Computed values

compound; symmetry; theory; net moment without the 4f moments of Tb [μB per formula unit]
TbYbS3; Cmcm; r²SCAN; 0.00